{"compound": "Zr2Zn2In", "space_group": "Cmmm", "method": "r2SCAN meta-GGA", "cell volume (10 atoms) [Å³]": 188.8}
{"compound": "tetragonal CaCu2Si2", "space_group": "No. 139", "method": "PET-OMAD-S (machine-learned potential)", "cell volume [Å³]": 157.1, "number of formula units Z": 2}
{"compound": "Hf2TiS3Se3", "space_group": "P3m1", "method": "rVV10", "cell volume [Å³]": 209.0, "number of formula units Z": 1}
{"compound": "CuAu-I GaAlAs2", "method": "r2SCAN meta-GGA", "cell volume [Å³]": 91.29, "number of atoms in the cell": 4}
{"compound": "trigonal LiTa6Nb12C15S6", "space_group": "No. 157", "method": "r2SCAN meta-GGA", "cell volume [Å³]": 518.8, "number of atoms in the cell": 40}
{"compound": "orthorhombic Al2Ga2P2AsSb", "space_group": "No. 25", "method": "PET-OMAD-S (machine-learned potential)", "cell volume [Å³]": 182.5, "number of formula units Z": 1, "volume per atom [Å³]": 22.81}
{"compound": "Nb3Pd2", "space_group": "I4/mmm", "method": "HSE06 hybrid DFT", "cell volume (Z = 2) [Å³]": 163.7}
{"compound": "orthorhombic Cs4Zn2PbSn", "space_group": "No. 59", "method": "HSE06 hybrid DFT", "cell volume [Å³]": 731.8, "number of atoms in the cell": 16, "volume per atom [Å³]": 45.74}
{"compound": "orthorhombic InVO4", "space_group": "No. 65", "method": "vdW-DF-C09", "cell volume (Z = 2) [Å³]": 136.6}
{"compound": "In", "space_group": "I4/mmm", "method": "GAM", "remark": "doubtful", "cell volume (2 atoms) [Å³]": 54.68}
{"compound": "tetragonal Pd8Si", "space_group": "No. 139", "method": "r2SCAN meta-GGA", "cell volume (Z = 2) [Å³]": 261.5, "volume per atom [Å³]": 14.53}
{"compound": "tetragonal In2Ga3N5", "space_group": "No. 119", "method": "DFT-LDA", "cell volume [Å³]": 251.5, "number of atoms in the cell": 20, "volume per atom [Å³]": 12.58}
{"compound": "trigonal Mn2Rh3Sb", "space_group": "No. 164", "method": "r2SCAN meta-GGA", "cell volume (6 atoms) [Å³]": 89.91, "volume per atom [Å³]": 14.98}
{"compound": "monoclinic LaPt4CuGa2", "space_group": "No. 12", "method": "DFT (PBEsol)", "cell volume (Z = 2) [Å³]": 272.4}
{"compound": "trigonal Sc3Ga5TaO14", "space_group": "No. 150", "method": "r2SCAN meta-GGA", "cell volume (Z = 1) [Å³]": 261.7, "volume per atom [Å³]": 11.38}
{"compound": "triclinic Rb2TlP7", "space_group": "No. 1", "method": "r2SCAN+rVV10", "cell volume [Å³]": 280.9, "number of formula units Z": 1, "volume per atom [Å³]": 28.09}
{"compound": "orthorhombic K2Th2O5", "space_group": "No. 52", "method": "r2SCAN meta-GGA", "cell volume [Å³]": 709.9, "number of atoms in the cell": 36, "volume per atom [Å³]": 19.72}
{"compound": "Cd31PoSe24S8", "space_group": "Cm", "method": "HSEsol", "cell volume (128 atoms) [Å³]": 3502}
{"compound": "trigonal SrAs2O6", "space_group": "No. 162", "method": "MS2", "cell volume (9 atoms) [Å³]": 113.7}
{"compound": "tetragonal EuPdPtAs2", "space_group": "No. 129", "method": "SevenNet-0 (machine-learned potential)", "cell volume (Z = 2) [Å³]": 200.4, "volume per atom [Å³]": 20.04}
{"compound": "orthorhombic ZnIn2Se4", "space_group": "No. 42", "method": "PBE+D3(BJ)", "cell volume [Å³]": 759.6, "number of formula units Z": 4}
{"compound": "Ga4AlN2P3", "space_group": "R3m", "method": "PET-MAD-S 1.6 (machine-learned potential)", "cell volume (hexagonal axes, 30 atoms) [Å³]": 495.1, "volume per atom [Å³]": 16.50}
{"compound": "tetragonal K2NiCl4", "space_group": "No. 123", "method": "MS-B86bl", "cell volume (Z = 1) [Å³]": 223.7}
{"compound": "rhombohedral InAl16Sb15O48", "space_group": "No. 146", "method": "optB86b-vdW", "cell volume (hexagonal axes) [Å³]": 3374, "number of atoms in the cell": 240}